DFT results

| compound | symmetry | system | theory | result |
|---|---|---|---|---|
| P2/c MgWO4(010) on P41212 TeO2(101) | - | - | r²SCAN+rVV10 with HSE06 band edges | valence offset (film less substrate) -0.28 eV; conduction offset (film less substrate) 0.40 eV |
| MgInIO6 | P-31c | - | r²SCAN | electron mass (in the ab plane) 0.37 m_e; electron mass (along c) 0.40 m_e |
| Mn2FeGe3 | Cmmm | - | r²SCAN | unscreened plasma energy of free electrons 4.31 eV; least unscreened plasma energy over polarisations 2.48 eV; lowest plasmon 18.52 eV; sunlight absorbed by an opaque piece 46 %; daylight through a 10 nm film 23 %; width of hyperbolic range 0.00 eV |
| IrNi$_{8}$ | I4/mmm | - | PBEsol | theoretical band gap 0.00 eV |
| double perovskite Sm$_{2}$NiMnO$_{6}$ | - | - | r²SCAN+U | highest mode slope 5.8 cm-1/GPa; highest mode Gruneisen parameter 1.65; least Gruneisen parameter of modes from 50 cm-1 0.01; bulk modulus 185 GPa |
| LiUI$_{6}$ | P$\bar{3}$1m | - | r²SCAN+rVV10 shifted to the HSE06 gap | refractive index at 589 nm (across c) 2.62; refractive index at 589 nm (along c) 2.97 |
| BiAlRhO$_{6}$ | P$\bar{3}$1c | calculated at 300 K | r²SCAN | lattice thermal conductivity (a) 13 W/(m K); lattice thermal conductivity (b) 13 W/(m K); lattice thermal conductivity (c) 11 W/(m K) |
| CaPt$_{2}$Al | Pmmn | - | r²SCAN | states at the Fermi level 0.29 per eV per atom |
| Ba$_{4}$In$_{3}$Sn | Pmm2 | - | r²SCAN | resistivity times mean free path along worst axis 203 ×10⁻¹⁶ Ω m²; spin polarisation of current 18 % |
| C$_{16}$H$_{14}$N$_{4}$OS | P$\bar{1}$ | - | r²SCAN+rVV10 | mean Bader basin volume (C) 10.2 Å³; mean Bader basin volume (H) 6.6 Å³; mean Bader basin volume (O) 16.4 Å³; mean Bader basin volume (N) 13.0 Å³; mean Bader basin volume (S) 24.5 Å³ |
| AgHfNbO5 | C2/c | - | BLYP | volume 16.7 Å³ per atom |
| TlPHS$_{3}$ | C2/m | - | r²SCAN | electrons per atom (filled shells, Tl 6s) 2.0; band centre from the valence band top (filled shells, Tl 6s) -3.76 eV; electrons per atom (filled shells, Tl 6p) 0.8; electrons per atom (filled shells, P 3p) 2.9; electrons per atom (filled shells, H 1s) 0.6; band centre from the valence band top (filled shells, H 1s) -5.88 eV |